[the study of doping limits (r2SCAN, against HSE06's band edges)] CaBi2SnO6 in R3: p-type doping limit above the valence-band top = 1.34 eV, n-type doping limit below the conduction-band bottom = 1.87 eV